DFT results

Crystal & Symmetry & Theory & Result \\
\hline
barium copper arsenide BaCu$_{4}$As$_{2}$ & Cmmm, #65 & HSE & conventional cell volume 264.2 Å³; number of formula units Z 2 \\
Al$_{3}$InAsSb$_{3}$ & R3m, #160 & MACE-MPA-0+D3(BJ) (machine-learned potential) & conventional cell volume (hexagonal axes) 684.4 Å³; number of formula units Z 3 \\
strontium rhenium oxide SrReO$_{3}$ & Cmc2$_{1}$, #36 & r²SCAN & conventional cell volume 1016 Å³; number of formula units Z 16 \\
lithium tantalum selenide LiTa$_{2}$Se$_{4}$ & P$\bar{3}$m1, #164 & PBE+D3 & conventional cell volume 132.0 Å³; number of formula units Z 1 \\
Mg2ZnO3 & P3m1 & PET-OMat-S (machine-learned potential) & conventional cell volume (Z = 2) 147.4 Å³; volume per atom 12.28 Å³ \\
Na2Ta4W5H11 & I-4m2 & r²SCAN & conventional cell volume 463.3 Å³; number of formula units Z 2; volume per atom 10.53 Å³ \\
Ge$_{4}$STe$_{3}$ & R$\bar{3}$m, #166 & PET-OMAD-S (machine-learned potential) & conventional cell volume (hexagonal axes) 573.9 Å³; number of formula units Z 3 \\
La$_{3}$Ag$_{3}$Bi$_{4}$ intermetallic & I$\bar{4}$3d, #220 & r2SCAN+rVV10 & conventional cell volume 1109 Å³; number of formula units Z 4 \\
Ir2PtNiSi4 & Pm & GGA-PBEsol & conventional cell volume (Z = 1) 110.7 Å³; volume per atom 13.84 Å³ \\
L11 NiCu & - & GGA-PBEsol & conventional cell volume (hexagonal axes, 6 atoms) 64.61 Å³; volume per atom 10.77 Å³ \\
thortveitite-type cobalt pyroarsenate & - & r2SCAN+U & conventional cell volume 262.9 Å³; number of atoms in the cell 22; volume per atom 11.95 Å³ \\
Cd$_{3}$SeTe$_{2}$ & Cm, #8 & PET-OMat-S (machine-learned potential) & conventional cell volume (Z = 4) 819.1 Å³ \\
strontium copper silicide SrCuSi & I4$_{1}$md, #109 & PET-MAD-S 1.6 (machine-learned potential) & conventional cell volume (12 atoms) 267.8 Å³ \\
tungsten niobium sulfide WNb$_{2}$S$_{6}$ & P$\bar{6}$m2, #187 & rev-vdW-DF2 & conventional cell volume (9 atoms) 172.7 Å³ \\
rubidium platinum hydride Rb$_{2}$PtH$_{4}$ & P4$_{2}$/mnm, #136 & r²SCAN & conventional cell volume 289.8 Å³; number of formula units Z 2 \\
TlAgZn2Se4 & I-42m & r²SCAN & conventional cell volume 412.3 Å³; number of atoms in the cell 16; volume per atom 25.77 Å³ \\
potassium sodium iodide KNa$_{4}$I$_{5}$ & R$\bar{3}$m, #166 & LDA & conventional cell volume (hexagonal axes) 982.8 Å³; number of formula units Z 3 \\
silver gold oxide AgAuO$_{2}$ & P2$_{1}$/c, #14 & r2SCANh & conventional cell volume 115.1 Å³; number of formula units Z 2 \\
cesium hafnium titanium bromide Cs$_{2}$HfTiBr$_{6}$ & P$\bar{3}$m1, #164 & PET-OMat-S (machine-learned potential) & conventional cell volume 340.2 Å³; number of atoms in the cell 10 \\
AuGeAs2 & C2/m & optB88-vdW & conventional cell volume (8 atoms) 167.3 Å³ \\
CoAg intermetallic & P$\bar{6}$m2, #187 & CHGNet 0.3.0 (machine-learned potential) & conventional cell volume 29.69 Å³; number of formula units Z 1 \\
ZrSiC$_{2}$ & Pmn2$_{1}$, #31 & r²SCAN & conventional cell volume 94.15 Å³; number of atoms in the cell 8 \\
calcium niobium germanide CaNbGe & I4/mmm, #139 & PET-MAD-S 1.6 (machine-learned potential) & conventional cell volume 264.6 Å³; number of atoms in the cell 12 \\
Pd$_{3}$InCu$_{2}$ intermetallic & P$\bar{3}$m1, #164 & r2SCAN+D3(BJ) & conventional cell volume 88.48 Å³; number of formula units Z 1; volume per atom 14.75 Å³ \\
SrMgSn intermetallic & Pnma, #62 & PET-OMAD-S (machine-learned potential) & conventional cell volume (12 atoms) 344.5 Å³; volume per atom 28.71 Å³ \\
Na$_{2}$Mo$_{3}$Te$_{3}$O$_{16}$ & C2, #5 & r²SCAN & conventional cell volume 675.4 Å³; number of formula units Z 2 \\
tantalum vanadium tungsten carbide Ta$_{2}$VWC$_{2}$ & P3m1, #156 & GGA-PBEsol & conventional cell volume 75.34 Å³; number of atoms in the cell 6; volume per atom 12.56 Å³ \\
tetragonal rutile tin dioxide & - & PET-OMAD-S+D3(BJ) (machine-learned potential) & conventional cell volume 72.08 Å³; number of atoms in the cell 6 \\
4H hexagonal silver & - & r²SCAN & conventional cell volume 69.26 Å³; number of atoms in the cell 4 \\
zinc vanadium oxide Zn$_{2}$VO$_{4}$ & Imma, #74 & r2SCAN+U & conventional cell volume 295.7 Å³; number of formula units Z 4; volume per atom 10.56 Å³ \\
rubidium calcium chloride RbCa$_{2}$Cl$_{5}$ & Immm, #71 & r2SCAN+rVV10 & conventional cell volume (16 atoms) 423.8 Å³; volume per atom 26.49 Å³ \\
Ba$_{6}$PtGeP & C2, #5 & r²SCAN & conventional cell volume 901.6 Å³; number of formula units Z 2; volume per atom 50.09 Å³ \\